First-principles data

Crystal & Space group & System & Method & Remark & Result \\
\hline
MnPd6Cu & Fm-3m & - & DFT-r2SCAN & - & magnetic moment 0.0 μB/atom \\
K$_{2}$ZnSi$_{4}$ & P$\bar{4}$m2, No. 115 & - & DFT-HSE06 & - & computed bandgap energy 1.7 eV \\
MgFeF$_{6}$ & P$\bar{1}$, No. 2 & - & DFT-HSE06 & - & clamped-ion dielectric permittivity ε(∞) 2.57; refractive index (RI) 1.60; Δn 0.095; electronic zero-frequency reflectivity R(0) 0.054; high-frequency polarizability α$_{∞}$ 7.87 Å³ per formula unit \\
Rb$_{3}$VO$_{3}$Se & R3c, No. 161 & - & r²SCAN+rVV10 & - & atomic volume 25 Å³ per atom \\
Fe2RhPt5 & Pbam & - & DFT-r2SCAN & - & magnetic moment 1.2 μB/atom \\
BaAuGe$_{3}$ & I4mm, No. 107 & - & SevenNet-l3i5 (machine-learned potential) & - & bulk modulus 58 GPa \\
Sr$_{3}$Co$_{2}$RuO$_{9}$ & P1, No. 1 & - & r²SCAN+U & - & magnetic moment on the ruthenium atom 1.05 μ_B \\
alpha-MoO3 & Pnma & interstitial Mo, in equilibrium with the phases into which the crystal would decompose & r²SCAN+rVV10 with HSE06 band edges & further charges may be stable & formation energy at the VBM for charge state 0 5.33 eV \\
Hf$_{4}$VSn$_{3}$ & I4/mcm, No. 140 & - & DFT-r2SCAN & - & magnitude of C$_{Q}$(V) 4.47 MHz; max. NQR freq. (V) 0.958 MHz \\
Sc2Au2Zn3 & C2/m & - & DFT-r2SCAN & - & DOS(E$_{F}$) (with SOC) 0.48 per eV per atom \\
GdCuO$_{3}$ & Pnma, No. 62 & - & DFT-r2SCAN & - & energy above the convex hull 28 meV per atom; crystal binding energy relative to isolated atoms 5.50 eV atom⁻¹; crystal density 7.69 g cm⁻³ \\
Mo(110) on TaN-terminated ε-Fe2N-structured Ta$_{2}$N($\bar{1}$2$\bar{1}$1) & - & - & r²SCAN+rVV10 & - & work of interfacial separation per unit area 4.60 J/m^2; work of adhesion W$_{ad}$ (at most 2γ_metal) 4.60 J/m^2; contact angle 68.7 deg; film–substrate separation 2.28 Å \\
rhombohedral Ba$_{3}$As$_{2}$O$_{8}$(01$\bar{1}$5)/rhombohedral Sr$_{3}$V$_{2}$O$_{8}$(01$\bar{1}$5) junction, lattice match 2 & - & - & r²SCAN+rVV10 & - & interface separation energy 1.66 J/m^2; shortest nearest-neighbor distance across the interface 2.47 Å; interface dipole barrier -0.270 eV \\
Rb$_{2}$NiOsO$_{6}$ & P$\bar{3}$m1, No. 164 & - & r²SCAN+U & - & energy above the convex hull 158 meV per atom; crystal density 5.36 g cm⁻³; heat of formation with spin-orbit effects included -1.359 eV atom⁻¹ \\
Y$_{2}$Si$_{3}$Al$_{3}$ & Pmmm, No. 47 & - & DFT-HSE06 & - & arithmetic mean of the Voigt and Reuss shear moduli 43.77 GPa; E$_{VRH}$ 111.5 GPa; ν (Hill average) 0.274; v$_{L}$ (polycrystal) 6.019 km/s; S-wave velocity of the polycrystalline material 3.359 km/s; elastic-constant Debye temperature T$_{D}$ 422.1 K \\
Ba$_{6}$Sn$_{2}$NBr & P2$_{1}$/c, No. 14 & - & DFT-r2SCAN & - & elastic shear modulus 14 GPa; Young modulus 35 GPa \\
Sc$_{3}$C$_{4}$ & P4/mnc, No. 128 & - & DFT-r2SCAN & - & elastic shear modulus 54 GPa; Young modulus 140 GPa \\
MgZnGa4 & Pmmm & - & DFT-r2SCAN & - & V$_{zz}$ at the Mg nucleus 0.42 ×10²¹ V/m²; EFG asymmetry parameter η at the Mg site 0.34; magnitude of C$_{Q}$(Mg) 2.00 MHz; max. NQR freq. (Mg) 0.588 MHz; V$_{zz}$ at the Zn nucleus -2.24 ×10²¹ V/m²; EFG asymmetry parameter η at the Zn site 0.74 \\
S$_4$Sb$_2$Yb & Pnma, orthorhombic & - & DFT-r2SCAN & - & atomic volume 24 Å³ per atom \\
La$_{4}$IrTe$_{2}$Se & P2/m, No. 10 & 193Ir Mössbauer parameters & r²SCAN+rVV10 & - & Ir isomer shift relative to Ir metal 3.47 mm/s \\
K4Ce3PuSe8 & R-3m & - & r²SCAN+rVV10 & - & energy above the convex hull 1 meV per atom; crystal binding energy relative to isolated atoms 4.61 eV atom⁻¹; crystal density 4.89 g cm⁻³; heat of formation with spin-orbit effects included -1.972 eV atom⁻¹ \\
CaRuRhGe$_{2}$ & I$\bar{4}$m2, No. 119 & - & DFT-r2SCAN & - & D(E$_{F}$) 0.46 per eV per atom \\
Li$_{3}$RuO$_{4}$ & P2/c, No. 13 & - & DFT-r2SCAN & - & square root of the a-axis mean-square displacement of Li at 298 K 0.125 Å; r.m.s. amplitude of vibration of lithium parallel to the b axis at 298 K 0.119 Å; r.m.s. amplitude of thermal vibration of Li along the c-axis at T = 298 K 0.129 Å; square root of the a-axis mean-square displacement of Ru at 298 K 0.063 Å; r.m.s. amplitude of vibration of ruthenium parallel to the b axis at 298 K 0.059 Å; r.m.s. amplitude of thermal vibration of Ru along the c-axis at T = 298 K 0.057 Å \\
ordered Mg$_{0.75}$Zn$_{0.25}$S & P$\bar{4}$3m, No. 215 & thulium replacing zinc & r²SCAN with HSE06 band edges & further charges may be stable & no-phonon line energy for hole trapping by the defect in charge state 0 3.61 eV; d$_{FC}$ (hole capture, initial charge state 0) 0.94 eV; average phonon energy for hole capture in charge state 0 31 meV; Huang–Rhys factor S (lower bound, hole capture, q = 0) 30.2; classical NMP hole-capture barrier (initial charge state 0) 1.89 eV; emission peak energy for radiative hole capture in charge state 0 2.67 eV \\
magnesium germanium nitride & R$\bar{3}$m, No. 166 & uniaxially strained by -0.5% along [1$\bar{1}$00] & DFT-r2SCAN & - & atomic volume 9 Å³ per atom \\
Ra(IO3)2 & C2/c & - & DFT-HSE06 & - & computed smallest direct band-gap energy E$_{g}$,dir 5.18 eV; computed SOC-corrected band gap 5.04 eV; computed spin-orbit-corrected direct band-gap energy 5.12 eV \\
ScHf5Zr3 & P63/mcm & - & DFT-r2SCAN & - & ⟨V$_{Bader}$⟩(Sc) 12.8 Å^3; ⟨V$_{Bader}$⟩(Hf) 24.2 Å^3; ⟨V$_{Bader}$⟩(Zr) 22.6 Å^3 \\
Y$_{3}$Pt$_{2}$Au & Cmmm, No. 65 & - & DFT-r2SCAN & - & d$_{NN}$(Y–Pt) 3.01 Å; d$_{NN}$(Y–Au) 3.05 Å \\
Cu$_{2}$NiGeO$_{4}$ & P2/m, No. 10 & - & r²SCAN+U & - & ⟨V$_{Bader}$⟩(Cu) 14.2 Å^3; ⟨V$_{Bader}$⟩(Ni) 8.6 Å^3; ⟨V$_{Bader}$⟩(Ge) 6.2 Å^3; ⟨V$_{Bader}$⟩(O) 10.8 Å^3 \\
D019 Fe3Ga & P63/mmc & - & DFT-PBEsol & - & minority-spin electron-phonon coupling constant λ 0.48; λ$_{tr}$ (minority spin) 0.48 \\
InGa$_{7}$Se$_{5}$S$_{3}$ & P3m1, No. 156 & under an applied pressure of 3 GPa & HSE06+D3 & - & computed direct band gap 1.880 eV \\
TlCrS$_{2}$ & R3m, No. 160 & - & r²SCAN + spin-orbit coupling & - & orbital contribution to the Cr magnetic moment with spins oriented along the a axis -0.022 μ_B \\